First-principles data

HSE06 gives antimonselite (Sb2Se3) a calculated energy gap of 1.49 eV. Experimentally, it has a band gap of 1.2 eV (orthorhombic).